First-principles data

Heusler LuCu2In in Fm-3m was studied in PET-OMat-S (machine-learned potential), where its unit cell volume equals 279.2 Å³ and its number of formula units Z equals 4. Within r²SCAN+D3(BJ), silver tetrachloroaurate in C2/m, No. 12 is found to have a unit cell volume of 306.6 Å³ and a number of atoms in the cell of 12. rock-salt SnTe in Fm-3m was studied in HSE06, where its unit cell volume equals 256.6 Å³ and its number of formula units Z equals 4. Mn2 Na3 O6 Sb1 in C2/m, No. 12 was studied in r2SCAN, where its unit cell volume equals 279.1 Å³, its number of formula units Z equals 2 and its volume per atom equals 11.63 Å³. Br1 Ga1 O3 Pb2 in P3, No. 143 was studied in r²SCAN+rVV10, where its unit cell volume equals 154.7 Å³ and its number of formula units Z equals 1. Within PBE, In1 N2 Sc1 in R-3m, No. 166 is found to have a unit cell volume (hexagonal axes) of 148.4 Å³, a number of formula units Z of 3 and a volume per atom of 12.37 Å³. S3 Zn2 in I2_12_12_1, No. 24 was studied in r²SCAN+rVV10, where its unit cell volume equals 416.6 Å³ and its number of formula units Z equals 4. ytterbium dichloride in Pbca, No. 61 was studied in optB86b-vdW, where its unit cell volume equals 584.2 Å³, its number of formula units Z equals 8 and its volume per atom equals 24.34 Å³. As1 Ga5 N7 Sb3 in P3m1, No. 156 was studied in rVV10, where its unit cell volume (Z = 1) equals 262.4 Å³. Ac3 S2 Sb2 in I2_13, No. 199 was studied in r2SCAN, where its unit cell volume equals 865.2 Å³, its number of formula units Z equals 4 and its volume per atom equals 30.90 Å³. Ca1 Ni1 in P6_3/mmc, No. 194 was studied in SevenNet-0 (machine-learned potential), where its unit cell volume equals 88.33 Å³ and its number of formula units Z equals 2. Within r2SCAN, Zr5Fe6Al in Immm is found to have a unit cell volume (24 atoms) of 392.6 Å³. Within PBEsol, Mo1 N2 Zr1 in P3m1, No. 156 is found to have a unit cell volume (12 atoms) of 130.6 Å³. LuScRuPt in F-43m was studied in r2SCAN, where its unit cell volume equals 285.1 Å³ and its number of formula units Z equals 4. Ge2 Mn1 O6 in P4_2/mnm, No. 136 was studied in r2SCAN, where its unit cell volume equals 167.2 Å³ and its number of formula units Z equals 2. Bi2 Lu1 Te3 U3 in P6_3/mcm, No. 193 was studied in r²SCAN+rVV10, where its unit cell volume equals 515.3 Å³ and its number of atoms in the cell equals 18. Bi1 In5 Se1 in P2_1/m, No. 11 was studied in r²SCAN+rVV10, where its unit cell volume equals 405.0 Å³ and its number of formula units Z equals 2. Within rVV10, C10H10Cl4N2Pt in C2/m, No. 12 is found to have a unit cell volume (Z = 2) of 626.8 Å³. Mo1 Ni1 Si1 in F-43m, No. 216 was studied in SevenNet-0 (machine-learned potential), where its unit cell volume (12 atoms) equals 173.0 Å³. Within r2SCAN, C2 Mn4 V5 in I4/mmm, No. 139 is found to have a unit cell volume (Z = 2) of 257.4 Å³. Within r2SCAN, MS2-lithium monoboride is found to have a unit cell volume of 91.36 Å³ and a number of atoms in the cell of 8. Within r2SCAN, Bi2 Ga1 In1 in P3m1, No. 156 is found to have a unit cell volume of 423.8 Å³ and a number of formula units Z of 3. Within SOGGA, Ba2 Bi1 O6 Os1 in R-3, No. 148 (remark: not the ground state) is found to have a unit cell volume (hexagonal axes) of 452.2 Å³ and a number of atoms in the cell of 30. Within MACE-MPA-0 (machine-learned potential), MgCd2Zn2O5 in R3m is found to have a unit cell volume (hexagonal axes, 30 atoms) of 423.1 Å³. Within HSE06, Pd1 Zr2 in I4/mcm, No. 140 is found to have a unit cell volume (Z = 4) of 240.9 Å³ and a volume per atom of 20.07 Å³. Zn2GeO4 in I-42d was studied in SevenNet-0+D3(BJ) (machine-learned potential), where its unit cell volume equals 345.2 Å³ and its number of atoms in the cell equals 28. Pt1 S6 Sn1 Zr1 in P3m1, No. 156 was studied in HSE06+D3, where its unit cell volume (Z = 1) equals 194.7 Å³ and its volume per atom equals 21.63 Å³. PtCoGeSi in Pm was studied in BLYP, where its unit cell volume equals 122.2 Å³, its number of atoms in the cell equals 8 and its volume per atom equals 15.27 Å³. Within PBEsol, RuCoNi2Al5 in Pmm2 is found to have a unit cell volume of 132.9 Å³, a number of formula units Z of 1 and a volume per atom of 14.76 Å³. Within rev-vdW-DF2, WReTe4 in P-6m2 is found to have a unit cell volume (Z = 1) of 153.9 Å³ and a volume per atom of 25.65 Å³. C1 Mo1 Nb1 Si1 in P3m1, No. 156 was studied in MACE-MPA-0 (machine-learned potential), where its unit cell volume equals 52.07 Å³ and its number of formula units Z equals 1. Within r2SCAN, Al9 Cu3 Mg1 in C2/m, No. 12 is found to have a unit cell volume of 400.4 Å³ and a number of atoms in the cell of 26.